Calculated properties

Rh2Cr2C (R-3m), (10-11)-oriented surface, 7.0 Å film by PBEsol+DMFT => Sommerfeld coefficient 18.390 mJ/(mol K²)
AlInCa (Pnma) by r2SCAN => distance to the convex hull 51 meV per atom, crystal binding energy relative to isolated atoms 3.12 eV atom⁻¹, density of states at the Fermi energy 0.30 per eV per atom, Sommerfeld parameter γ from the bare DOS at E_F 2.10 mJ/(mol K²), mass density 4.07 g/cm^3
TbLi3As2 (P-3m1) by ab initio molecular dynamics (r2SCAN, at a learned potential's melting point) => enthalpy of fusion from ab initio molecular dynamics 155.4 kJ/mol, ΔV_fus/V_solid 20.7 %, AIMD liquid density at the calculated melting point 3.76 g/cm^3
MnBO3 (C2/c) by r2SCAN+U => constant-volume heat capacity at 50 K 5.0 J/(mol K), constant-volume heat capacity at 100 K 24.0 J/(mol K), constant-volume heat capacity at 200 K 57.0 J/(mol K), constant-volume heat capacity at 298 K 77.0 J/(mol K), constant-volume heat capacity at 600 K 105.5 J/(mol K), constant-volume heat capacity at 1000 K 116.5 J/(mol K)
GaPt2Ba (R-3m) by r2SCAN => distance to the convex hull 57 meV per atom, crystal binding energy relative to isolated atoms 4.91 eV atom⁻¹, density of states at the Fermi energy 0.44 per eV per atom, Sommerfeld parameter γ from the bare DOS at E_F 4.12 mJ/(mol K²), mass density 10.46 g/cm^3, formation energy E_f calculated with spin–orbit coupling (SOC) -0.811 eV atom⁻¹
Zn2Co7Y3 (R-3m) by r2SCAN => distance to the convex hull 51 meV per atom, crystal binding energy relative to isolated atoms 4.18 eV atom⁻¹, density of states at the Fermi energy 0.49 per eV per atom, Sommerfeld parameter γ from the bare DOS at E_F 13.7 mJ/(mol K²), mass density 7.39 g/cm^3
V4N3 (I4/mmm) by PBEsol+DMFT => Sommerfeld coefficient 16.779 mJ/(mol K²)
AgBa2As (Fm-3m) by r2SCAN+rVV10 => constant-volume heat capacity at 50 K 66.8 J/(mol K), constant-volume heat capacity at 100 K 89.2 J/(mol K), constant-volume heat capacity at 200 K 96.8 J/(mol K), constant-volume heat capacity at 298 K 98.4 J/(mol K), constant-volume heat capacity at 600 K 99.6 J/(mol K), constant-volume heat capacity at 1000 K 99.6 J/(mol K)
CuPdNbTi (P4mm) by r2SCAN => distance to the convex hull 87 meV per atom, crystal binding energy relative to isolated atoms 5.03 eV atom⁻¹, density of states at the Fermi energy 0.63 per eV per atom, Sommerfeld parameter γ from the bare DOS at E_F 5.92 mJ/(mol K²), mass density 8.44 g/cm^3
Zn2SiO5 (Imm2) by r2SCAN => constant-volume heat capacity at 50 K 25.6 J/(mol K), constant-volume heat capacity at 100 K 63.2 J/(mol K), constant-volume heat capacity at 200 K 111.2 J/(mol K), constant-volume heat capacity at 298 K 140.0 J/(mol K), constant-volume heat capacity at 600 K 178.4 J/(mol K), constant-volume heat capacity at 1000 K 191.2 J/(mol K)
AgPd2Mg5 (Pbam) by r2SCAN => distance to the convex hull 41 meV per atom, crystal binding energy relative to isolated atoms 2.86 eV atom⁻¹, density of states at the Fermi energy 0.32 per eV per atom, Sommerfeld parameter γ from the bare DOS at E_F 6.00 mJ/(mol K²), mass density 5.23 g/cm^3
Os2B3 (P6_3/mmc) by PET-OMAD-S (machine-learned potential) => entropy at 298.15 K 79.05 J/(mol K)
TiZn2Ge (P4/mmm) by r2SCAN => distance to the convex hull 25 meV per atom, crystal binding energy relative to isolated atoms 3.18 eV atom⁻¹, density of states at the Fermi energy 0.28 per eV per atom, Sommerfeld parameter γ from the bare DOS at E_F 2.60 mJ/(mol K²), mass density 7.10 g/cm^3
HgPbSn2Te4 (P2/m) by PBEsol => lowest q = 0 optical phonon frequency ν_opt (minus sign if imaginary) 23.41 cm^-1, mean coefficient of linear thermal expansion at T = 300 K 21.46 10⁻⁶/K, mode-averaged Grüneisen parameter at T = 300 K 2.249, C_p at 300 K 207.84 J/(mol K), entropy at 298.15 K 430.72 J/(mol K)
Cu2PdMg3 (P-3m1) by r2SCAN => distance to the convex hull 46 meV per atom, crystal binding energy relative to isolated atoms 3.12 eV atom⁻¹, density of states at the Fermi energy 0.33 per eV per atom, Sommerfeld parameter γ from the bare DOS at E_F 4.62 mJ/(mol K²), mass density 5.51 g/cm^3
NaLiAu2Ge2 (Imm2) by r2SCAN, harmonic, at constant volume => C_V(298 K) from r2SCAN harmonic phonons 143.4 J/(mol K)
Ba2AuSi (Cmcm) by r2SCAN => distance to the convex hull 64 meV per atom, crystal binding energy relative to isolated atoms 3.64 eV atom⁻¹, density of states at the Fermi energy 0.60 per eV per atom, Sommerfeld parameter γ from the bare DOS at E_F 5.64 mJ/(mol K²), mass density 5.93 g/cm^3, formation energy E_f calculated with spin–orbit coupling (SOC) -0.589 eV atom⁻¹
PtMnTe4 (C2/m) by r2SCAN+rVV10 => distance to the convex hull 25 meV per atom, crystal binding energy relative to isolated atoms 3.66 eV atom⁻¹, density of states at the Fermi energy 0.32 per eV per atom, Sommerfeld parameter γ from the bare DOS at E_F 4.44 mJ/(mol K²), mass density 8.18 g/cm^3, formation energy E_f calculated with spin–orbit coupling (SOC) -0.381 eV atom⁻¹
GaAuLa6 (I4/mmm) by r2SCAN => distance to the convex hull 71 meV per atom, crystal binding energy relative to isolated atoms 4.09 eV atom⁻¹, density of states at the Fermi energy 0.97 per eV per atom, Sommerfeld parameter γ from the bare DOS at E_F 18.24 mJ/(mol K²), mass density 7.38 g/cm^3, formation energy E_f calculated with spin–orbit coupling (SOC) -0.356 eV atom⁻¹
HfAu6Zn6 (P6/mmm) by r2SCAN => distance to the convex hull 19 meV per atom, crystal binding energy relative to isolated atoms 3.03 eV atom⁻¹, density of states at the Fermi energy 0.21 per eV per atom, Sommerfeld parameter γ from the bare DOS at E_F 6.4 mJ/(mol K²), mass density 13.93 g/cm^3, formation energy E_f calculated with spin–orbit coupling (SOC) -0.293 eV atom⁻¹
Cu3Sr2Ge (Fmmm) by r2SCAN => distance to the convex hull 105 meV per atom, crystal binding energy relative to isolated atoms 3.41 eV atom⁻¹, density of states at the Fermi energy 0.44 per eV per atom, Sommerfeld parameter γ from the bare DOS at E_F 6.30 mJ/(mol K²), mass density 5.36 g/cm^3
Sb4AsTe7 (P-3m1) by r2SCAN+rVV10 => distance to the convex hull 47 meV per atom, crystal binding energy relative to isolated atoms 2.71 eV atom⁻¹, density of states at the Fermi energy 0.41 per eV per atom, Sommerfeld parameter γ from the bare DOS at E_F 11.5 mJ/(mol K²), mass density 6.40 g/cm^3, formation energy E_f calculated with spin–orbit coupling (SOC) -0.056 eV atom⁻¹
Cd2Li2O3 (R-3m) by r2SCAN, harmonic => r2SCAN ratio of the top to the bottom of the first phonon gap (1 if gapless) 1, zero-point energy (r2SCAN) 57.9 meV per atom, phonon entropy at 298 K calculated with r2SCAN 149.1 J/(mol K)
Ru2MgCa2 (Immm) by PBEsol+DMFT => Sommerfeld coefficient 4.595 mJ/(mol K²)